paranatrolite (Na2Al2Si3O10·3H2O) was studied in r²SCAN, where its closest H–O contact distance equals 0.97 angstrom, its closest Si–O contact distance equals 1.59 angstrom, its closest Al–O contact distance equals 1.73 angstrom and its closest Na–O contact distance equals 2.34 angstrom.